First-principles data

formula & space group & functional & remark & ΔH$_{mix}$ relative to MgTe (P63mc) and CaTe (P63mc) [meV/atom] \\
\hline
CaMg2Te3 & Cmcm & LDA & doubtful: it includes the strain energy of another functional's geometry & 48.89 \\